HfNbN (#129) by optB86b-vdW -> unit cell volume 84.13 Å³, number of atoms in the cell 6
NbMoCo6 (P-6m2) by PBE -> volume of the unit cell (Z = 1) 93.81 Å³
UBi2O6 (P-3m1) by PBEsol+U -> unit cell volume (9 atoms) 124.2 Å³
Cr3Si-type Mo$_3$Pt by PET-OMat-S (machine-learned potential) -> volume of the unit cell (8 atoms) 125.3 Å³
TiTaW$_2$ (#216) by r2SCAN -> unit cell volume (16 atoms) 261.7 Å³, volume per atom 16.36 Å³
Pb$_2$ZrHfO$_6$ (#123) by LDA -> conventional cell volume 136.9 Å³, number of formula units Z 1
TiMnPt2 (P4/mmm) by r2SCAN -> unit cell volume 60.32 Å³, number of atoms in the cell 4
rock-salt yttrium monotelluride by r2SCAN -> cell volume V (8 atoms) 234.4 Å³